hexagonal Ir2Mg3RhSn3 (P-62m) was studied in r2SCAN, where its shortest Rh–Sn bond length equals 2.70 angstrom, its shortest Ir–Sn bond length equals 2.71 angstrom and its shortest Mg–Ir bond length equals 2.86 angstrom.